Calculations on Cr1 Ge1 Mn2 S6 (R3) with PBEsol yield a density of states within about 0.2 eV of the Fermi level of 0.487 states/eV per atom, a spin polarisation near the Fermi level of -76.78 %, a shear modulus (Hill average) of 62.64 GPa, a Young's modulus (Hill average) of 157.8 GPa, an elastic constant C11 of 192.2 GPa and an elastic constant C12 of 66.51 GPa.
Calculations on a C atom occupying a N lattice site (C_N) in N6 Sr5 Ti2 (C2/c) (8f lattice site located at 0.21, 0.1, 0.43) with r2SCAN with HSE06 band edges yield a unpaired electrons (charge 0) of 1 and a unpaired electrons (charge -1) of 0.00.
Calculations on VMo3SSe7 (Pm) with rev-vdW-DF2 yield an energy of formation of -0.7 eV/atom.
Calculations on K1 Na1 O5 Sm1 Ta1 (P4/nmm) with HSE12 yield a net moment of 0.6 μB/atom.